{"formula": "tetragonal MgPd6In", "sg": "No. 107", "case": "(114)-oriented surface", "xc": "DFT (r2SCAN)", "remark": "on the first side of (114), next to Pd", "dissociation barrier of adsorbed H2S (r2SCAN) [eV]": 0.04, "r2SCAN saddle-point energy for H2S dissociation [eV]": -0.667}